Calculated properties

Task: estimate the r2SCAN result for Sc3Ru2RhSn3 (space group P-62m).
Answer: perceptual lightness L* 74, colour parameter a* 2, CIELAB yellow-blue coordinate b* -4 and chroma in the CIE L*a*b* colour space 4

Task: estimate the r2SCAN result for hexagonal Tb-Pd-Zn compound TbPdZn (space group P6̄2m).
Answer: perceptual lightness L* 77, colour parameter a* 4, CIELAB yellow-blue coordinate b* 4 and chroma in the CIE L*a*b* colour space 5

Q: What does r2SCAN give for monoclinic Pd-Zn-Al compound Pd₂ZnAl₈ (space group C2/m)?
A: The perceptual lightness L* is 86, the colour parameter a* is 1, the CIELAB yellow-blue coordinate b* is -3 and the chroma in the CIE L*a*b* colour space is 3.

Q: What does r²SCAN+rVV10 give for BaSrSb (space group F-43m)?
A: The perceptual lightness L* is 56, the colour parameter a* is 2, the CIELAB yellow-blue coordinate b* is -12 and the chroma in the CIE L*a*b* colour space is 12.

Task: estimate the r2SCAN result for orthorhombic Y-Rh-Pt compound Y₆RhPt₅ (space group Immm).
Answer: perceptual lightness L* 76, colour parameter a* 3, CIELAB yellow-blue coordinate b* 13 and chroma in the CIE L*a*b* colour space 14

Q: What does r2SCAN give for tetragonal Cu-Au compound CuAu₆ (space group P4/mmm)?
A: The perceptual lightness L* is 82, the colour parameter a* is 3, the CIELAB yellow-blue coordinate b* is 8 and the chroma in the CIE L*a*b* colour space is 8.

Q: What does r2SCAN give for orthorhombic barium rhodium phosphide BaRh₅P₃ (space group Cmcm)?
A: The perceptual lightness L* is 78, the colour parameter a* is 0.00, the CIELAB yellow-blue coordinate b* is 2 and the chroma in the CIE L*a*b* colour space is 2.

Q: What does r2SCAN give for Pd5Pt2Zn (space group Pbam)?
A: The perceptual lightness L* is 87, the colour parameter a* is 1, the CIELAB yellow-blue coordinate b* is 4 and the chroma in the CIE L*a*b* colour space is 4.